InB5P3Sb3 in P3m1
functional: MACE-MPA-0 (machine-learned potential)
elastic constant C44: 8.44 GPa
Poisson's ratio (Hill average): 0.337